Task: estimate the r²SCAN+rVV10 result for TaSe (R-3m).
Answer: cell volume (hexagonal axes) 252.1 Å³ and number of formula units Z 6

Task: estimate the PET-OMAD-S (machine-learned potential) result for NiAl3 (R-3m).
Answer: cell volume (hexagonal axes, Z = 3) 169.8 Å³

Q: What does DFT (LDA) give for Mg<sub>3</sub>SiSe (P3m1)?
A: The cell volume is 106.3 Å³ and the number of atoms in the cell is 5.

Task: estimate the DFT-PBEsol result for NaAuC2 (P4/mmm).
Answer: cell volume 71.64 Å³, number of formula units Z 1 and volume per atom 17.91 Å³

Q: What does r²SCAN+rVV10 give for Tl<sub>3</sub>Tb<sub>2</sub>DySe<sub>6</sub> (C2/m)?
A: The cell volume is 685.2 Å³ and the number of atoms in the cell is 24.

Q: What does DFT-PBEsol give for HfZr3 (P63/mmc)?
A: The cell volume is 178.0 Å³ and the number of formula units Z is 2.

Task: estimate the DFT-PBEsol result for MoSi<sub>2</sub>C<sub>3</sub> (P3m1).
Answer: cell volume 66.52 Å³ and number of formula units Z 1

Task: estimate the DFT-PBEsol result for FeB-type MnB (Pnma).
Answer: cell volume 64.56 Å³ and number of formula units Z 4

Q: What does r²SCAN+rVV10 give for TaTeS (P3m1)?
A: The cell volume is 69.36 Å³ and the number of atoms in the cell is 3.

Task: estimate the SevenNet-l3i5 (machine-learned potential) result for CaAgS<sub>2</sub> (P4/mmm).
Answer: cell volume 84.26 Å³ and number of formula units Z 1

Task: estimate the DFT-r2SCAN result for Y<sub>2</sub>HfAs<sub>3</sub> (P-3m1).
Answer: cell volume 136.4 Å³ and number of atoms in the cell 6

Q: What does BEEF-vdW give for SrReO<sub>3</sub> (Imma)?
A: The cell volume is 257.8 Å³, the number of atoms in the cell is 20 and the volume per atom is 12.89 Å³.